DFT results

According to r2SCAN meta-GGA, ZrIn₂ (I4₁/amd, no. 141) has a highest mode slope of 3.8 cm-1/GPa, a highest mode Gruneisen parameter of 1.76, a least Gruneisen parameter of modes from 50 cm-1 of 1.5 and a bulk modulus of 90 GPa.
According to r2SCAN meta-GGA, YAl (Cmcm, no. 63) has a highest mode slope of 6.7 cm-1/GPa, a highest mode Gruneisen parameter of 1.25, a least Gruneisen parameter of modes from 50 cm-1 of 1.04 and a bulk modulus of 63 GPa.
According to r2SCAN meta-GGA, V₃B₂ (P4/mbm, no. 127) has a highest mode slope of 3.9 cm-1/GPa, a highest mode Gruneisen parameter of 1.36, a least Gruneisen parameter of modes from 50 cm-1 of 0.97 and a bulk modulus of 269 GPa.
At the r2SCAN+rVV10 level, SrCl2·2H2O (C2/c) shows a highest mode slope of 12.6 cm-1/GPa, a highest mode Gruneisen parameter of 0.11, a least Gruneisen parameter of modes from 50 cm-1 of -1.16 and a bulk modulus of 32 GPa.
At the r2SCAN meta-GGA level, CdIn₂GeN₄ (I4̄2m, no. 121) shows a highest mode slope of 6.4 cm-1/GPa, a highest mode Gruneisen parameter of 1.35, a least Gruneisen parameter of modes from 50 cm-1 of 0.0 and a bulk modulus of 150 GPa.
According to r2SCAN meta-GGA, Ti₂NbC (C2/m, no. 12) has a highest mode slope of 2.9 cm-1/GPa, a highest mode Gruneisen parameter of 0.71, a least Gruneisen parameter of modes from 50 cm-1 of 0.3 and a bulk modulus of 157 GPa.
At the r2SCAN meta-GGA level, ordered Ge₀.₇₅Si₀.₂₅O₂ (P3₂21, no. 154) shows a highest mode slope of 0.0 cm-1/GPa, a highest mode Gruneisen parameter of 0.00, a least Gruneisen parameter of modes from 50 cm-1 of -0.5 and a bulk modulus of 42 GPa.
At the r2SCAN meta-GGA level, Sr₂SiS₄ (P2₁/m, no. 11) shows a highest mode slope of 5.3 cm-1/GPa, a highest mode Gruneisen parameter of 0.37, a least Gruneisen parameter of modes from 50 cm-1 of 0.21 and a bulk modulus of 38 GPa.
At the r2SCAN meta-GGA level, Sr5Nb4O15 (P-3c1) shows a highest mode slope of 5.2 cm-1/GPa, a highest mode Gruneisen parameter of 0.80, a least Gruneisen parameter of modes from 50 cm-1 of 0.2 and a bulk modulus of 130 GPa.
At the r2SCAN+rVV10 level, zirconium tritelluride (ZrTe₃) (P2₁/m, no. 11) shows a highest mode slope of 1.9 cm-1/GPa, a highest mode Gruneisen parameter of 0.28, a least Gruneisen parameter of modes from 50 cm-1 of 0.28 and a bulk modulus of 32 GPa.
At the r2SCAN+rVV10 level, ordered CdTe₀.₂₅Se₀.₇₅ (Pmm2, no. 25) shows a highest mode slope of 6.0 cm-1/GPa, a highest mode Gruneisen parameter of 1.62, a least Gruneisen parameter of modes from 50 cm-1 of -1.0 and a bulk modulus of 51 GPa.
According to r2SCAN meta-GGA, Ca6GeO8 (Fm-3m) has a highest mode slope of 3.1 cm-1/GPa, a highest mode Gruneisen parameter of 0.68, a least Gruneisen parameter of modes from 50 cm-1 of 0.68 and a bulk modulus of 116 GPa.